1. ordered Cd₀.₇₅Zn₀.₂₅Se (P-43m): PET-MAD-S 1.6 (machine-learned potential) volume of the unit cell 217.3 Å³, number of atoms in the cell 8
2. HfGeBr₃Cl₃ (R3): r2SCAN unit cell volume (hexagonal axes, Z = 3) 715.4 Å³, volume per atom 29.81 Å³